Simulation summary

Within HSE06+SOC, triclinic Li6Nb2O7 (P-1, No. 2) is found to have an electrical conductivity per relaxation time σ/τ of the undoped material at 900 K of 0.0045 ×10¹⁸ per Ω m s.
Holes in T2-MgAl2C2 (P-3m1) was studied in r2SCAN+SOC, where its 300 K Seebeck coefficient when doped to 1e+18 carriers per cubic centimeter equals 608 μV/K, its 300 K Seebeck coefficient when doped to 1e+19 carriers per cubic centimeter equals 410 μV/K, its 300 K Seebeck coefficient when doped to 1e+20 carriers per cubic centimeter equals 212 μV/K and its 300 K Seebeck coefficient when doped to 1e+21 carriers per cubic centimeter equals 43 μV/K.
Within r2SCAN+SOC, monoclinic Bi3SbTe6 (P2_1/m, No. 11) (remark: The undoped crystal's own electrons and holes change the coefficient by 10 μV/K or more up to 10¹⁹ per cm³ at 600 K and up to 10²⁰ at 900 K, and the second set's often at heavier doping and lower temperature too. Those values, of which some even have their sign reversed, hang on the gap, and on giving electrons and holes the same relaxation time. r2SCAN usually makes a gap too narrow. HSE06 gives these bands a gap of 0.48 eV) is found to have an intrinsic carrier concentration at room temperature of 2.8e+16 cm⁻³, an intrinsic carrier concentration at 600 K of 3.8e+18 cm⁻³ and an intrinsic carrier concentration at 900 K of 2.5e+19 cm⁻³.
orthorhombic Ba3Ag3In2 (Cmcm, No. 63) was studied in DFT-r2SCAN, where its V_zz(In) equals -5.92 ×10²¹ V/m², its In quadrupolar asymmetry parameter η_Q equals 0.98, its magnitude of C_Q(In) equals 111 MHz and its highest nuclear quadrupole resonance frequency of indium equals 16.9 MHz.